DFT results

Within r²SCAN, a Co6NiCuB4(103) slab (#6) is found to have a specific surface energy of 2.74 J/m^2.